Q: What does AM05 give for RbNa₂P (Pmmn)?
A: The conventional cell volume (Z = 2) is 239.9 Å³.